DFT (r2SCAN) predicts that the (100) surface of Ba$_{2}$MgIn$_{7}$ [P-4m2] (BaIn$_{4}$-terminated, with BaMgIn$_{3}$ beneath) has a work function of 3.72 eV.
DFT (r2SCAN) gives the (101) surface of Co$_{4}$Si [I4/m] (Co-terminated, with Co, Co and Si beneath) a work function of 4.38 eV.
MS0 predicts that the (0001) surface of Sc$_{3}$Ga [P6$_{3}$/mmc] (9.8 Å thick film) has a work function of 3.74 eV.
DFT (PBEsol) predicts that the (101) surface of Ti$_{4}$Fe [I4/m] (11.0 Å thick film) has a work function of 3.35 eV.